We ran r2SCAN meta-GGA on Mo1 Nb1 Ta1 W1 [F-43m] and found that its unit-cell volume is 267.7 Å³ and its number of formula units Z is 4.
When HgBeSe2 [I-42d] is calculated with r2SCAN meta-GGA, the unit-cell volume (16 atoms) is 357.8 Å³ and the volume per atom is 22.36 Å³.
When InSiO3 [C2/c] is calculated with r2SCAN meta-GGA, the unit-cell volume is 509.6 Å³, the number of formula units Z is 8 and the volume per atom is 12.74 Å³.
We ran r2SCAN meta-GGA on V2CAs MAX phase and found that its unit-cell volume is 94.24 Å³, its number of formula units Z is 2 and its volume per atom is 11.78 Å³.
When KScV3O5 [P2/m] is calculated with r2SCAN+U, the unit-cell volume is 459.2 Å³ and the number of formula units Z is 4.
When As2Te2S [R-3m] is calculated with HSE06+D3, the unit-cell volume (hexagonal axes, 15 atoms) is 354.4 Å³.
We ran SevenNet-0 (machine-learned potential) on Li2 Nb1 O6 Ta1 [C2] and found that its unit-cell volume is 249.4 Å³, its number of formula units Z is 2 and its volume per atom is 12.47 Å³.
We ran r2SCAN-L on SbTeI [C2/m] and found that its unit-cell volume is 466.2 Å³ and its number of formula units Z is 4.
When TiNbC2 [R-3m] is calculated with PET-OMAD-S (machine-learned potential), the unit-cell volume (hexagonal axes, Z = 3) is 125.4 Å³.
When MnNi3S4 [P-43m] is calculated with HSE06 hybrid DFT, the unit-cell volume is 132.6 Å³ and the number of formula units Z is 1.
We ran MACE-MPA-0 (machine-learned potential) on Ge1 Nb1 S8 Si1 Y1 [I-4m2] and found that its unit-cell volume is 539.1 Å³ and its number of formula units Z is 2.
We ran r2SCAN meta-GGA on Ca4 Cd1 Mg1 Pd4 [C2/m] and found that its unit-cell volume (20 atoms) is 452.4 Å³.
We ran PET-OMat-S (machine-learned potential) on Li1 N1 O1 Pb1 [R3m] and found that its unit-cell volume (hexagonal axes) is 181.2 Å³ and its number of formula units Z is 3.
When K2NiF4-type Ba2SnO4 is calculated with r2SCANh, the unit-cell volume is 228.5 Å³ and the number of formula units Z is 2.
We ran DFT (PBEsol) on Ca3PdAs4 [Immm] and found that its unit-cell volume is 376.1 Å³, its number of formula units Z is 2 and its volume per atom is 23.50 Å³.
When Ag1 Cu6 Zn12 [R-3] is calculated with r2SCAN meta-GGA, the unit-cell volume (hexagonal axes, 57 atoms) is 748.4 Å³.